DFT results

Calculations on ScNi2Sb (scandium nickel antimonide) in No. 225 with PBEsol yield a unit cell volume of 235.0 Å³ and a number of atoms in the cell of 16.
Calculations on beta-Li3N in No. 194 with RPBE yield a unit cell volume of 73.74 Å³ and a number of formula units Z of 2.
With PET-OMat-S (machine-learned potential), we obtain for monoclinic Cu2GeS3 a unit cell volume of 450.6 Å³ and a number of atoms in the cell of 24.
With r²SCAN+rVV10, we obtain for Ag2CdGeTeSe3 in No. 8 a unit cell volume (16 atoms) of 435.5 Å³.
With HSE06, we obtain for the Sr-Pd-In compound SrPd2In in No. 166 a unit cell volume (hexagonal axes, 12 atoms) of 290.5 Å³ and a volume per atom of 24.21 Å³.
With PBEsol, we obtain for the Rh-Cd-In compound Rh2Cd3In in No. 69 a unit cell volume (24 atoms) of 488.7 Å³.
Calculations on Zr3C4 (zirconium carbide) in No. 71 with r²SCAN yield a unit cell volume of 173.6 Å³ and a number of formula units Z of 2.
Calculations on GeSi7C8 in Pm with PET-OMAD-S (machine-learned potential) yield a unit cell volume of 168.6 Å³ and a number of atoms in the cell of 16.
With HSE06, we obtain for CsGaSe2-mC64 in No. 15 a unit cell volume of 2096 Å³ and a number of atoms in the cell of 64.
With PBEsol, we obtain for CdHg2ZnS2Se2 in No. 25 a unit cell volume of 202.2 Å³ and a number of formula units Z of 1.
With r²SCAN+rVV10, we obtain for CaNi(CN)2 in P3m1 a unit cell volume of 78.00 Å³ and a number of atoms in the cell of 6.
With MACE-MPA-0 (machine-learned potential), we obtain for In2GaTlTe6 in P-6m2 a unit cell volume of 354.6 Å³, a number of formula units Z of 1 and a volume per atom of 35.46 Å³.